[evGW0@r²SCAN] rhombohedral In₃AlN₄ (R3m, #160): theoretical smallest direct gap = 0.751 eV
[r2SCAN] orthorhombic Mn₂ZnN (Cmcm, #63): mean Bader charge (Mn) = 0.93 e, mean Bader charge (Zn) = -0.29 e, mean Bader charge (N) = -1.57 e
[LDA] tetragonal CaAl₂Se₄ (I422, #97): lowest optical phonon at the zone centre (negative if imaginary) = 63.96 cm⁻¹
[HSE06] monoclinic NiMn₂Te₃ (P2₁/m, #11): theoretical band gap = 0.00 eV